According to r2SCAN+rVV10, RbSe2Sm [#166] has a minimum samarium–selenium bond distance d_min of 2.94 Å and a minimum rubidium–selenium bond distance d_min of 3.42 Å. At the r2SCAN meta-GGA level, Nb2O7Sn2 [#12] shows a minimum niobium–oxygen bond distance d_min of 1.84 Å and a minimum tin–oxygen bond distance d_min of 2.19 Å. At the r2SCAN+rVV10 level, AuCeNaSe3 [#11] shows a minimum gold–selenium bond distance d_min of 2.53 Å, a minimum cerium–selenium bond distance d_min of 2.83 Å and a minimum sodium–selenium bond distance d_min of 3.01 Å. According to r2SCAN+rVV10, F4GeH6N2 [#14] has a minimum nitrogen–hydrogen bond distance d_min of 1.02 Å, a minimum hydrogen–fluorine bond distance d_min of 1.80 Å and a minimum germanium–fluorine bond distance d_min of 1.81 Å. At the r2SCAN meta-GGA level, CTaTi [#156] shows a minimum titanium–carbon bond distance d_min of 2.13 Å and a minimum tantalum–carbon bond distance d_min of 2.18 Å. According to r2SCAN meta-GGA, Nb2AuC [R3m] has a minimum niobium–carbon bond distance d_min of 2.17 Å and a minimum niobium–gold bond distance d_min of 2.90 Å. At the r2SCAN meta-GGA level, AgCoSe2 [C2/m] shows a minimum cobalt–selenium bond distance d_min of 2.37 Å and a minimum silver–selenium bond distance d_min of 2.51 Å. At the r2SCAN meta-GGA level, Zr2AuGa3 [Fmmm] shows a nearest-neighbour Ga–Ga distance of 2.50 Å, a minimum gold–gallium bond distance d_min of 2.53 Å, a minimum zirconium–gallium bond distance d_min of 2.98 Å and a minimum zirconium–gold bond distance d_min of 2.99 Å. At the r2SCAN meta-GGA level, AgBiZr6 [#69] shows a minimum zirconium–silver bond distance d_min of 3.09 Å, a minimum zirconium–bismuth bond distance d_min of 3.09 Å and a nearest-neighbour Zr–Zr distance of 3.09 Å. According to r2SCAN meta-GGA, C2HfSn2Ti3 [#156] has a minimum titanium–carbon bond distance d_min of 2.15 Å, a minimum hafnium–carbon bond distance d_min of 2.25 Å and a minimum titanium–tin bond distance d_min of 2.95 Å. At the r2SCAN meta-GGA level, F7SmZr [#4] shows a minimum zirconium–fluorine bond distance d_min of 2.01 Å and a minimum samarium–fluorine bond distance d_min of 2.23 Å. According to r2SCAN+rVV10, H2S2TeTh2 [#166] has a minimum thorium–hydrogen bond distance d_min of 2.37 Å, a minimum thorium–sulfur bond distance d_min of 2.77 Å and a minimum hydrogen–tellurium bond distance d_min of 3.15 Å. At the r2SCAN meta-GGA level, In2NpO8Sb [#65] shows a minimum antimony–oxygen bond distance d_min of 1.96 Å, a minimum neptunium–oxygen bond distance d_min of 2.04 Å and a minimum indium–oxygen bond distance d_min of 2.13 Å. At the r2SCAN+rVV10 level, C4H8Br2O2Zn [#14] shows a minimum hydrogen–carbon bond distance d_min of 1.09 Å, a minimum carbon–oxygen bond distance d_min of 1.45 Å, a minimum zinc–oxygen bond distance d_min of 2.04 Å and a minimum zinc–bromine bond distance d_min of 2.31 Å. At the r2SCAN meta-GGA level, ZrTiSi4 [Amm2] shows a nearest-neighbour Si–Si distance of 2.38 Å, a minimum titanium–silicon bond distance d_min of 2.61 Å and a minimum zirconium–silicon bond distance d_min of 2.70 Å. At the r2SCAN meta-GGA level, CoMnN2 [#122] shows a minimum manganese–nitrogen bond distance d_min of 1.85 Å and a minimum cobalt–nitrogen bond distance d_min of 1.92 Å. At the r2SCAN meta-GGA level, MgMoN4Zn2 [#121] shows a minimum molybdenum–nitrogen bond distance d_min of 1.86 Å, a minimum zinc–nitrogen bond distance d_min of 2.03 Å and a minimum magnesium–nitrogen bond distance d_min of 2.09 Å. According to r2SCAN+rVV10, Ba12Ga3O4 [#204] has a minimum barium–oxygen bond distance d_min of 2.74 Å and a minimum barium–gallium bond distance d_min of 3.41 Å. At the r2SCAN meta-GGA level, Bi2HgO6Pd [#146] shows a minimum palladium–oxygen bond distance d_min of 1.99 Å, a minimum mercury–oxygen bond distance d_min of 2.21 Å and a minimum bismuth–oxygen bond distance d_min of 2.30 Å. At the r2SCAN meta-GGA level, Co3Hf2Ru [#194] shows a nearest-neighbour Co–Co distance of 2.35 Å, a minimum cobalt–ruthenium bond distance d_min of 2.56 Å and a minimum hafnium–cobalt bond distance d_min of 2.84 Å. According to r2SCAN+rVV10, ClLiO2Te [#11] has a minimum tellurium–oxygen bond distance d_min of 1.84 Å, a minimum lithium–oxygen bond distance d_min of 1.98 Å and a minimum lithium–chlorine bond distance d_min of 2.38 Å. At the r2SCAN+U level, CuGe2O7Rb4 [#2] shows a minimum germanium–oxygen bond distance d_min of 1.71 Å, a minimum copper–oxygen bond distance d_min of 1.97 Å and a minimum rubidium–oxygen bond distance d_min of 2.79 Å. According to r2SCAN meta-GGA, AuInMg4 [#47] has a minimum magnesium–gold bond distance d_min of 2.78 Å and a minimum magnesium–indium bond distance d_min of 3.00 Å.